Calculated properties

formula, symmetry, method, result
Ba2CuO4Pd, C2/m, DFT-r2SCAN, unit-cell volume (32 atoms) 541.1 Å³
rock-salt LaP, Fm-3m, DFT-r2SCAN, volume of the conventional unit cell 223.8 Å³; number of atoms in the cell 8
Au3Pt5, R-3m, DFT-PBEsol, unit-cell volume (hexagonal axes) 376.1 Å³; number of atoms in the cell 24
tetragonal SiS2, I-42d, vdW-DF-cx, unit cell volume 257.0 Å³; number of atoms in the cell 12; volume per atom 21.42 Å³
Ruddlesden–Popper O7Sr3Ti2, I4/mmm, r2SCAN+rVV10, unit-cell volume 307.2 Å³; number of formula units Z 2
Ca2Mg2TiSiO8, Pmn21, r2SCANh, unit-cell volume (Z = 2) 351.7 Å³
MgZnO2, I41/amd, DFT-HSE06, conventional cell volume 152.3 Å³; number of formula units Z 4; volume per atom 9.520 Å³
WTiSiC3, P3m1, PET-OMat-S (machine-learned potential), cell volume V 73.58 Å³; number of atoms in the cell 6
Li2CuGaAl2Ge6N12, Pc, DFT-r2SCAN, unit cell volume 522.7 Å³; number of atoms in the cell 48
AsAuSn, P3m1, TM, cell volume (3 atoms) 63.39 Å³
Bi2CrS6Sb, R-3m, r2SCAN+rVV10, "unit-cell volume (hexagonal axes, 30 atoms) 668.4 Å³"
Al3CaIr2, P4/mmm, DFT-r2SCAN, conventional cell volume (6 atoms) 98.44 Å³; volume per atom 16.41 Å³
GdO16TaZr6, I-4m2, DFT-r2SCAN, unit cell volume (48 atoms) 549.6 Å³
Sc2ZrNiCu2Ga3, Amm2, DFT-r2SCAN, unit cell volume (18 atoms) 285.9 Å³
Ba3Lu2Se6, I4/mmm, r2SCAN+D3(BJ)-ATM, unit cell volume 717.4 Å³; number of atoms in the cell 22
BiCl6Cs2Tl, Fm-3m, PET-OMAD-S (machine-learned potential), unit cell volume (40 atoms) 1445 Å³
KRbSSiTe2, C2/m, r2SCAN+rVV10, unit-cell volume 849.6 Å³; number of atoms in the cell 24
AgBSe2, I-42d, r2SCAN+rVV10, volume of the conventional unit cell 301.4 Å³; number of formula units Z 4
Mo3O8W, P2/m, DFT-PBEsol, conventional cell volume (12 atoms) 130.4 Å³
CoHg8Pd, Pm-3m, DFT-r2SCAN, cell volume 239.3 Å³; number of formula units Z 1
Al4C5HfZr, R3m, DFT (LDA), "volume of the conventional unit cell (hexagonal axes, 33 atoms) 382.5 Å³"
Nb5MnIr4, P4/mmm, DFT-HSE06, unit cell volume (10 atoms) 154.1 Å³
CoCuFeNiO4, P21/m, r2SCAN+U, unit cell volume (80 atoms) 831.2 Å³; volume per atom 10.39 Å³
orthorhombic AlCsH4, -, r2SCAN+rVV10, volume of the conventional unit cell (Z = 4) 453.1 Å³
α-LiMgN, F-43m, DFT (LDA), volume of the conventional unit cell 117.7 Å³; number of atoms in the cell 12
PdPtTi6, Pm-3, EAM (force field), conventional cell volume (Z = 1) 138.9 Å³; volume per atom 17.36 Å³
FrRbAl2F8, P4/mmm, DFT-r2SCAN, unit cell volume 358.6 Å³; number of atoms in the cell 24; volume per atom 14.94 Å³
CsI2In, C2/c, PET-OMat-S (machine-learned potential), volume of the unit cell (Z = 4) 875.4 Å³
CdMgSe2, C2/m, DFT-r2SCAN, cell volume V 348.9 Å³; number of formula units Z 4
LaAlTa2S8, Cm, PET-OMat-S (machine-learned potential), cell volume V (Z = 2) 580.3 Å³
PdTa, P4/nmm, PET-OMat-S (machine-learned potential), unit cell volume 66.69 Å³; number of atoms in the cell 4
AlScSi, Cmcm, DFT-PBEsol, cell volume 202.8 Å³; number of atoms in the cell 12; volume per atom 16.90 Å³